## CaRhN (space group P42/mmc)
r2SCAN results
cell volume V: 96.67 Å³
number of atoms in the cell: 6

## RbCu2F4 (space group I41/a)
r2SCAN results
conventional cell volume (28 atoms): 430.6 Å³

## Sr4Mg3 (space group I4/mmm, No. 139)
LDA results
unit-cell volume: 505.8 Å³
number of atoms in the cell: 14

## CsNpTe2Cl (space group P21/m, No. 11)
r²SCAN+rVV10 results
volume of the unit cell: 391.1 Å³
number of atoms in the cell: 10

## CdZnTe2 (space group R3m)
vdW-DF-C09 results
volume of the unit cell (hexagonal axes): 380.6 Å³
number of formula units Z: 3
volume per atom: 31.72 Å³

## K2Pt (space group Fm-3m, No. 225)
MACE-MPA-0+D3(BJ) (machine-learned potential) results
unit cell volume (Z = 4): 430.1 Å³
volume per atom: 35.84 Å³

## spinel Y2CdS4 (space group Fd-3m, No. 227)
r2SCAN results
cell volume (Z = 8): 1424 Å³

## Sr2Cu (space group I4/mcm)
PET-OMat-S (machine-learned potential) results
unit-cell volume: 424.0 Å³
number of formula units Z: 4

## MnCr2S4 (space group C2/m, No. 12)
r²SCAN+rVV10 results
volume of the conventional unit cell: 240.1 Å³
number of formula units Z: 2

## LiBiO2 (space group Cc, No. 9)
r²SCAN+rVV10 results
unit cell volume (16 atoms): 229.6 Å³
volume per atom: 14.35 Å³

## YWB4 (space group Pbam)
PBEsol results
cell volume V: 249.9 Å³
number of formula units Z: 4

## Sc2CF2 (space group R-3m, No. 166)
rev-vdW-DF2 results
volume of the unit cell (hexagonal axes): 198.3 Å³
number of atoms in the cell: 15

## Mg2O(SO4) (space group C2/m)
r2SCAN results
unit cell volume (32 atoms): 403.5 Å³

## HfZr2N3 (space group I4/mmm, No. 139)
PBEsol results
volume of the conventional unit cell: 139.8 Å³
number of atoms in the cell: 12

## Sr2YScPd4Zn4 (space group C2/m)
PBEsol results
unit cell volume (Z = 2): 499.7 Å³
volume per atom: 20.82 Å³

## TiO2 (space group Pnma)
Buckingham (force field) results
volume of the unit cell (Z = 4): 205.3 Å³

## Zn2BiBr (space group R3m, No. 160)
PBE+D3(BJ) results
unit cell volume (hexagonal axes): 365.2 Å³
number of atoms in the cell: 12
volume per atom: 30.43 Å³

## stishovite (SiO2)
PBE results
volume of the unit cell: 48.10 Å³
number of atoms in the cell: 6

## Au3Ag (space group I4/mmm)
WC results
volume of the unit cell (Z = 2): 136.0 Å³

## wurtzite-stannite Cu2CdGeS4 (space group Pmn21, No. 31)
r²SCANh results
cell volume: 316.6 Å³
number of formula units Z: 2

## Ti3CdC (space group Pm-3m, No. 221)
LDA results
unit cell volume (5 atoms): 71.81 Å³

## Rb4SnO4 (space group P-1, No. 2)
PBE results
unit-cell volume (Z = 2): 427.3 Å³
volume per atom: 23.74 Å³

## AgBiS2 (space group P4mm, No. 99)
MACE-MPA-0 (machine-learned potential) results
unit-cell volume (Z = 1): 96.14 Å³

## CaCdO2 (space group P3121, No. 152)
PBEsol results
unit cell volume (Z = 3): 191.6 Å³
volume per atom: 15.97 Å³

## Ba2InVO6 (space group P4/mmm, No. 123)
PBE results
unit-cell volume (Z = 1): 141.5 Å³
volume per atom: 14.15 Å³

## C28H20N2O4 (space group C2/c, No. 15)
r²SCAN+D3(BJ) results
volume of the unit cell (Z = 4): 2001 Å³

## PbSn2As2 (space group R-3m, No. 166)
r²SCAN+rVV10 results
cell volume (hexagonal axes, 15 atoms): 394.1 Å³

## Ta5NbC2N4 (space group Imm2)
PBE results
volume of the conventional unit cell: 282.7 Å³
number of formula units Z: 2
volume per atom: 11.78 Å³

## NaSe (space group P63/mmc, No. 194)
OFR2 results
unit cell volume: 195.2 Å³
number of atoms in the cell: 8

## InGaAsSb (space group P2221, No. 17)
PBE results
conventional cell volume: 237.9 Å³
number of formula units Z: 2
volume per atom: 29.74 Å³

## Al3Si2N3O4 (space group I-4m2, No. 119)
r2SCAN results
unit cell volume: 211.6 Å³
number of atoms in the cell: 24
volume per atom: 8.819 Å³

## Hf12Co3Pt (space group Fm-3)
BEEF-vdW results
volume of the unit cell: 1225 Å³
number of atoms in the cell: 64